Simulation summary

barium silver gold oxide (Ba4AgAuO6) (Cmcm), at 300 K by r2SCAN -> single-grain lattice thermal conductivity κ_l (a axis, 100 nm grain) 2.2 W m⁻¹ K⁻¹, b-axis lattice thermal conductivity of a single 100 nm grain 1.9 W m⁻¹ K⁻¹, κ_L along c in a single 100 nm grain 1.7 W m⁻¹ K⁻¹
Sc3P (Pnma) by r2SCAN -> C44 39.8 GPa, C55 65.1 GPa, C66 78.7 GPa
PdAu2In intermetallic (P4/mmm) by vdW-DF-C09 (remark: without LO-TO splitting) -> highest-frequency Γ mode without LO–TO splitting 172 cm-1
WCo2 intermetallic (C2/m), at 3 GPa by r2SCAN -> maximum first-shell W–neighbour separation r_max 2.772 Å, change in cell volume -0.971 %
silver magnesium tin sulfide (Ag3Mg2SnS6) (C2/m) by r2SCAN -> mean imaginary part of the interband dielectric function from 800 to 2500 nm 2.7
Th2Tl intermetallic (I4/mcm) by r2SCAN -> spectral extent of optical hyperbolicity 0.00 eV, mean imaginary part of the interband dielectric function from 800 to 2500 nm 55
Sc6GeS5 (C2/m) by r2SCAN (remark: metallic, and in good metals electrons carry most of the heat) -> ratio of bulk to shear moduli (K/G) 1.60, v_l 6.90 km s⁻¹, transverse speed of sound 4.03 km s⁻¹, average sound speed v_avg 4.47 km s⁻¹, Debye temp. 505 K, glass limit of κ_lat 1.2 W m⁻¹ K⁻¹
sodium strontium manganese hydride (NaSrMnH6) (F-43m) by r2SCAN -> valence-band separation E_v1 − E_v2 within the VBM spin channel 1.30 eV
strontium titanium bismuth selenide (Sr2TiBiSe6) (R-3) by N12-SX -> computed E_gap 0.00 eV
SiGe (P4_322), -1.2% uniaxial strain along [001] by Tersoff (force field) -> ΔE vs. the undeformed cell 1.021 meV per atom, uniaxial stress (tension positive) -1.271 GPa
Ca9Al4 intermetallic (I4/m) by r2SCAN -> G-modulus 14.1 GPa, modulus of elasticity 36.4 GPa, Poisson's ratio σ 0.29, theoretical density 1.90 g/cm^3, bulk modulus B 28.8 GPa, universal anisotropy index A^U 1.8
Fddd TiGe2(111) on Fddd Sc2Te3(001) by r2SCAN+rVV10 with HSE06 band edges (remark: this method failed a lab check: a barrier's change between two metals on one substrate) -> E_c − E_F at the interface 0.19 eV, E_F − E_v at the interface 0.14 eV
MgIn3 intermetallic (P4/mmm) by r2SCAN -> ω_p 8.34 eV, RMS Fermi velocity 12.6 ×10⁵ m/s, electrical resistivity times electron MFP 9.42 ×10⁻¹⁶ Ω m², min. plasma freq. 7.48 eV, maximum plasma frequency 8.73 eV, resistivity × MFP along the best axis 8.84 ×10⁻¹⁶ Ω m²
FrNiAsO4 (R-3) by r2SCAN+U -> m* of holes parallel to the (001) plane 11 m₀
CdSbP (C2), +1% uniaxial strain along [100] by r2SCAN -> lowest optical phonon frequency at Γ (imaginary shown as negative) 49.24 cm-1
Au6In2Sn intermetallic (C2/m) by r2SCAN -> formation enthalpy -0.12 eV atom⁻¹
titanium manganese cobalt germanide (TiMnCo4Ge2) (Amm2), (1 0 0) facet by r2SCAN -> surface energy σ 1.95 J m⁻²
Ti2Mn4Al3 intermetallic (P-3m1), (02-23) facet by r2SCAN -> surface energy σ 1.73 J m⁻²
BaBiN3 (Pm-3m) by WC -> DOS within ~0.2 eV of E_F 1.135 states/eV per atom
indium rhodium silicide (InRh2Si) (P4/mmm) by PBEsol -> lowest optical phonon frequency at Γ (imaginary shown as negative) 76.50 cm-1, phonon-induced electrical resistivity parallel to the basal plane at 300 K 16.96 μΩ·cm, phonon-limited resistivity along the c axis at 300 K 10.65 μΩ·cm, electron-phonon mass enhancement parameter λ 0.320, electron mean free path (EMFP) at 300 K 11.63 nm
Sr2CaLaIr intermetallic (P4/mmm) by r2SCAN -> unscreened Drude plasma energy 2.82 eV, minimum principal-axis bare plasma energy ħω_p,min 2.73 eV, energy of the lowest plasmon mode 7.18 eV, LSPR quality factor −ε′/ε″ (λ = 633 nm) 0.14, solar absorptivity of the opaque material 43 %, luminous transmittance T_lum for a 10 nm thin film 38 %
thallium titanium selenide (Tl4TiSe4) (P2_1/c) by r2SCAN+rVV10 -> mean atoms-in-molecules (AIM) charge on Tl 0.53 e, mean atoms-in-molecules (AIM) charge on Ti 1.65 e, mean atoms-in-molecules (AIM) charge on Se -0.94 e
sodium iron oxide (Na3FeO3) (P2_1/c), at 300 K by r2SCAN+U -> phonon frequency below which 50% of the heat is carried 61 cm-1, phonon frequency below which 90% of the heat is carried 184 cm-1
Ba3AgNb2O9 (C2/m) by r2SCAN (remark: has imaginary modes) -> min. phonon freq. (imag. as negative) -40 cm-1, ω_max 810 cm-1, highest zone-center longitudinal optical phonon frequency 809 cm-1